Simulation summary

## In3Sc [Fm-3m]
DFT-LDA results
cell volume V (16 atoms): 361.9 Å³
volume per atom: 22.62 Å³

## OsCr6O12 [R-3]
PBE+U results
cell volume V (hexagonal axes): 600.8 Å³
number of formula units Z: 3
volume per atom: 10.54 Å³

## Al9CuTi2 [P-3m1]
PET-OMat-S (machine-learned potential) results
cell volume V: 187.8 Å³
number of atoms in the cell: 12

## SnPbSr4S6 [C2/m]
DFT (PBEsol) results
cell volume V: 627.9 Å³
number of formula units Z: 2
volume per atom: 26.16 Å³

## AlPdAgZr [F-43m]
r2SCAN meta-GGA results
cell volume V: 275.3 Å³
number of atoms in the cell: 16

## HgRb [P-1]
r2SCAN meta-GGA results
cell volume V: 341.5 Å³
number of formula units Z: 4

## Li4SeS2 [P4mm]
r2SCAN meta-GGA results
cell volume V: 135.9 Å³
number of atoms in the cell: 7
volume per atom: 19.41 Å³

## AuBa2O2I [R-3m]
MACE-MPA-0 (machine-learned potential) results
cell volume V (hexagonal axes, 18 atoms): 538.3 Å³

## 1T-TaS2
optB88-vdW results
cell volume V (3 atoms): 59.01 Å³
volume per atom: 19.67 Å³

## TiPb2O4 [Pnma]
r2SCAN meta-GGA results
cell volume V: 498.1 Å³
number of atoms in the cell: 28
volume per atom: 17.79 Å³

## Sc3GaN4 [Cm]
PET-OMat-S (machine-learned potential) results
cell volume V: 210.6 Å³
number of formula units Z: 2
volume per atom: 13.16 Å³

## MgGeBi2 [I-42d]
N12 results
cell volume V (16 atoms): 552.3 Å³
volume per atom: 34.52 Å³